Computed values

r2SCAN predicts that a dilute solid solution of barium in orthorhombic ScHf₃N (scandium hafnium nitride) (Pmn2₁) has a heat of solution of Ba of 3.16 eV, a heat of solution of Ba at saturation of 3.16 eV and a change of volume by one atom of Ba of 10.2 Å³.